We ran r²SCAN on tetragonal DyCo2B2 in I4/mmm and found that its enthalpy of formation is -0.5 eV per atom.
We ran r²SCAN on Ba<sub>3</sub>NaSi<sub>23</sub> in Pm-3n and found that its enthalpy of formation is -0.1 eV per atom.
When LaMn2O6 in P-31m is calculated with HSE, the enthalpy of formation is -2.0 eV per atom.
When ScPt2Hg in P4/mmm is calculated with HSE (remark: doubtful: it includes the strain energy of another functional's geometry), the enthalpy of formation is -0.8 eV per atom.
We ran r²SCAN on Ru<sub>2</sub>Ba<sub>2</sub>Si<sub>2</sub>C in C2/m and found that its enthalpy of formation is -0.5 eV per atom.
We ran r²SCAN on NiYB in Cmce (nonmagnetic calculation) and found that its enthalpy of formation is -0.5 eV per atom.
We ran GGA-PBEsol on Sn5Ge4C3 in P3m1 and found that its enthalpy of formation is 0.5 eV per atom.
When Ca<sub>2</sub>Cs<sub>3</sub>Br<sub>4</sub>Cl<sub>3</sub> in Immm is calculated with r2SCAN+rVV10, the enthalpy of formation is -2.4 eV per atom.
When Re<sub>3</sub>AlO<sub>12</sub> in R3 is calculated with r2SCANh, the enthalpy of formation is -1.9 eV per atom.
When Hf<sub>2</sub>AgS<sub>4</sub> in Fd-3m is calculated with r²SCAN, the enthalpy of formation is -1.4 eV per atom.
When Ga<sub>2</sub>GeO<sub>5</sub> in Pnnm is calculated with r2SCAN+U, the enthalpy of formation is -2.1 eV per atom.
When Cd<sub>6</sub>MgSe<sub>5</sub>Te<sub>2</sub> in R3m is calculated with GGA-PBEsol, the enthalpy of formation is -0.6 eV per atom.